We ran PBEsol on Ga7N5P2 (space group I-4m2) (ε_[001] = -1%, uniaxial) and found that its DOS near E_F (about ±0.4 eV) is 0.075 states/eV per atom, its energy relative to the unstrained structure is 0.451 meV/atom and its uniaxial normal stress (compression negative) is -1.143 GPa. We ran HSE06 on a neutral platinum self-interstitial (Pt_i) in Pt7PdGe2Si6 (space group Pm) (simulation box of 32 atoms) and found that its DOS near E_F (about ±0.4 eV) is 0.199 states/eV per atom. We ran vdW-DF2 on MnCo15 (space group Pm-3m) and found that its DOS near E_F (about ±0.4 eV) is 1.551 states/eV per atom, its spin polarization near E_F is -75.53 % and its largest on-site spin moment is 3.049 μB. When a neutral molybdenum-on-hafnium antisite (MoHf) in HfMoSb (space group I4/mmm) (simulation box of 30 atoms) is calculated with rSCAN, the DOS near E_F (about ±0.4 eV) is 0.414 states/eV per atom.